Simulation summary

formula, space group, theory, result
MnRh2Ir5, I4/mmm, DFT-r2SCAN, (ρλ)_max (worst transport axis) 10.6 ×10⁻¹⁶ Ω m²; spin polarization P of the electric current 18 %
Fe4Co8AlSi3, R-3m, DFT-r2SCAN, (ρλ)_max (worst transport axis) 19.3 ×10⁻¹⁶ Ω m²; spin polarization P of the electric current 100 %
InZnAg2Sr, Imm2, DFT-r2SCAN, (ρλ)_max (worst transport axis) 20.5 ×10⁻¹⁶ Ω m²
Sn3InPt2Ba2, Cm, DFT-r2SCAN, (ρλ)_max (worst transport axis) 31.5 ×10⁻¹⁶ Ω m²
Y2Mn4Co3C3, C2/c, DFT-r2SCAN, (ρλ)_max (worst transport axis) 77.0 ×10⁻¹⁶ Ω m²
Hf8Ni21, P-1, DFT-r2SCAN, (ρλ)_max (worst transport axis) 29.6 ×10⁻¹⁶ Ω m²
Zn8Pd4Y, I4/mmm, DFT-r2SCAN, (ρλ)_max (worst transport axis) 17.7 ×10⁻¹⁶ Ω m²
Ga3Pt9B4, P-62c, DFT-r2SCAN, (ρλ)_max (worst transport axis) 38.9 ×10⁻¹⁶ Ω m²
Cu2Pd9Mn, P4/mmm, DFT-r2SCAN, (ρλ)_max (worst transport axis) 8.72 ×10⁻¹⁶ Ω m²; spin polarization P of the electric current 30 %
Rh2TaIn, P4/mmm, DFT-r2SCAN, (ρλ)_max (worst transport axis) 10.8 ×10⁻¹⁶ Ω m²
Sc3RhIn2GaGe2, Amm2, DFT-r2SCAN, (ρλ)_max (worst transport axis) 33.0 ×10⁻¹⁶ Ω m²
V5Ge3, I4/mcm, DFT-r2SCAN, (ρλ)_max (worst transport axis) 101 ×10⁻¹⁶ Ω m²
Mg4Sr3Ba2, P-3m1, DFT-r2SCAN, (ρλ)_max (worst transport axis) 30.8 ×10⁻¹⁶ Ω m²; spin polarization P of the electric current -10 %
AgCuPd14, Amm2, DFT-r2SCAN, (ρλ)_max (worst transport axis) 10.3 ×10⁻¹⁶ Ω m²; spin polarization P of the electric current 11 %
Al4Ag, Immm, DFT-r2SCAN, (ρλ)_max (worst transport axis) 8.50 ×10⁻¹⁶ Ω m²
V2Ba2O5, P4/mmm, r2SCAN+U, (ρλ)_max (worst transport axis) 214 ×10⁻¹⁶ Ω m²